crystal & symmetry & theory & remark & result \\
\hline
Th3P4-type Nd$_3$Te$_4$ & - & r2SCAN+rVV10 & - & rms displacement along one axis at 0 K (Nd) 0.042 Å; rms displacement along one axis at 0 K (Te) 0.039 Å \\
Sn2P2S6 & Pc & r2SCAN+rVV10 & - & rms displacement along one axis at 0 K (Sn) 0.050 Å; rms displacement along one axis at 0 K (P) 0.048 Å; rms displacement along one axis at 0 K (S) 0.058 Å \\
K$_3$CO$_3$F & #167 & r²SCAN & - & rms displacement along one axis at 0 K (K) 0.062 Å; rms displacement along one axis at 0 K (C) 0.060 Å; rms displacement along one axis at 0 K (O) 0.075 Å; rms displacement along one axis at 0 K (F) 0.068 Å \\
jadeite (NaAlSi2O6) & C2/c & r²SCAN & - & rms displacement along one axis at 0 K (Na) 0.062 Å; rms displacement along one axis at 0 K (Al) 0.043 Å; rms displacement along one axis at 0 K (Si) 0.039 Å; rms displacement along one axis at 0 K (O) 0.053 Å \\
strontium calcium arsenide SrCaAs$_2$ & #189 & r2SCAN+rVV10 & - & rms displacement along one axis at 0 K (Sr) 0.043 Å; rms displacement along one axis at 0 K (Ca) 0.052 Å; rms displacement along one axis at 0 K (As) 0.044 Å \\
FeCaTeO$_6$ & #163 & r2SCAN+U & Force constants that were fitted to randomly displaced supercells do give a clearly imaginary mode, which these waves may have missed & rms displacement along one axis at 0 K (Ca) 0.049 Å; rms displacement along one axis at 0 K (Fe) 0.038 Å; rms displacement along one axis at 0 K (Te) 0.031 Å; rms displacement along one axis at 0 K (O) 0.056 Å \\
nickel gallium fluoride NiGaF$_6$ & #148 & r2SCAN+U & - & rms displacement along one axis at 0 K (Ni) 0.037 Å; rms displacement along one axis at 0 K (Ga) 0.037 Å; rms displacement along one axis at 0 K (F) 0.060 Å \\
sodium vanadium fluoride Na$_3$VF$_6$ & #14 & r2SCAN+U & - & rms displacement along one axis at 0 K (Na) 0.068 Å; rms displacement along one axis at 0 K (V) 0.042 Å; rms displacement along one axis at 0 K (F) 0.068 Å \\
sodium cadmium antimonide NaCdSb & #62 & r2SCAN+rVV10 & - & rms displacement along one axis at 0 K (Na) 0.079 Å; rms displacement along one axis at 0 K (Cd) 0.047 Å; rms displacement along one axis at 0 K (Sb) 0.043 Å \\
VSrSeO$_6$ & #163 & r²SCAN & - & rms displacement along one axis at 0 K (Sr) 0.042 Å; rms displacement along one axis at 0 K (V) 0.040 Å; rms displacement along one axis at 0 K (Se) 0.035 Å; rms displacement along one axis at 0 K (O) 0.057 Å \\